Calculated properties

## Sn0.42Zn0.27Al0.25Ga0.06O1.575 glass
r2SCAN+rVV10 results
remark: a learned potential made the glass
harmonic specific heat at 100 K: 0.183 kJ/(kg K)
harmonic specific heat at 150 K: 0.277 kJ/(kg K)
harmonic specific heat at 200 K: 0.353 kJ/(kg K)
harmonic specific heat at 250 K: 0.412 kJ/(kg K)
harmonic specific heat at 300 K: 0.456 kJ/(kg K)
harmonic specific heat at 400 K: 0.513 kJ/(kg K)

## SrMn2O6 (P-31m, #162)
r2SCAN+U results
principal component of the electric field gradient at the strontium site: -4.42 ×10²¹ V/m²
EFG asymmetry parameter η at the Sr site: 0.00
size of the Sr NMR quadrupolar coupling C_Q: 32.6 MHz
highest pure quadrupole resonance frequency of strontium: 5.43 MHz
principal component of the electric field gradient at the manganese site: -2.76 ×10²¹ V/m²
EFG asymmetry parameter η at the Mn site: 0.00

## La2AsTe (P63/mmc, #194)
HSE06 results
lowest zone-centre optic mode frequency (negative when imaginary): 52.09 cm⁻¹

## Cu4MgZnGe2O8 (P2/m, #10)
PBEsol results
E_form: -1.33 eV per atom